formula	symmetry	case	theory	remark	result
Bi5SbSeTe8	Cm	sheet, 2 layers	PET-OMat-S+D3(BJ) (machine-learned potential)	-	cleavage energy Ecl 0.41 J/m2
InGaO3	R-3	-2.4% uniaxial strain along [1-100]	GGA-PBE	doubtful	hole effective mass mh* harmonically averaged over directions 1.452 m_0; uniaxial stress (tension positive) -5.144 GPa